Simulation summary

ZnSe(110)/La2Zr2O7(110) interface
functional: r2SCAN+rVV10 with HSE06 band edges
valence band offset of ZnSe with respect to La2Zr2O7: 2.09 eV
conduction band offset of ZnSe with respect to La2Zr2O7: -1.12 eV